r²SCAN+rVV10 gives BaMg5Bi4 [P-3m1] (at 300 K) a lattice thermal conductivity (k_L) of 1.2 W/m·K, a lattice thermal conductivity κ_l in the absence of isotopic disorder of 1.2 W/m·K, a lattice thermal conductivity at a grain size of 100 nm of 0.92 W/m·K, a lattice thermal diffusivity α_L of 0.91 mm²/s, a ρc_v of 1.30 MJ/(m³ K) and a heat-capacity-weighted mean anharmonic linewidth relative to frequency (%) of 5.3.
r²SCAN+rVV10 gives tantalum triselenide (TaSe3) [P21/m, monoclinic] (temperature: 300 K) (remark: metallic, and in good metals electrons carry most of the heat; the lattice part leaves out scattering by electrons, so may be too high) a lattice thermal conductivity (k_L) of 6.4 W/m·K, a lattice thermal conductivity κ_l in the absence of isotopic disorder of 6.5 W/m·K, a lattice thermal conductivity at a grain size of 100 nm of 3.7 W/m·K, a lattice thermal diffusivity α_L of 3.6 mm²/s, a ρc_v of 1.80 MJ/(m³ K) and a heat-capacity-weighted mean anharmonic linewidth relative to frequency (%) of 0.87.
r2SCAN predicts that AuGeSiP3 [Cm, monoclinic] (temperature: 600 K) (remark: metallic, and in good metals electrons carry most of the heat; the lattice part leaves out scattering by electrons, so may be too high) has an a-axis lattice thermal conductivity of 2.6 W/m·K, a lattice thermal conductivity κ_l in the b direction of 4.6 W/m·K and a κ_L along c of 2.6 W/m·K.
r²SCAN+rVV10 predicts that Mg3Al2Se6 [R3, rhombohedral] (temperature: 300 K) has a lattice thermal conductivity (k_L) of 4.4 W/m·K, a lattice thermal conductivity κ_l in the absence of isotopic disorder of 4.5 W/m·K, a lattice thermal conductivity at a grain size of 100 nm of 2.5 W/m·K, a lattice thermal diffusivity α_L of 3.1 mm²/s, a ρc_v of 1.44 MJ/(m³ K) and a heat-capacity-weighted mean anharmonic linewidth relative to frequency (%) of 1.2.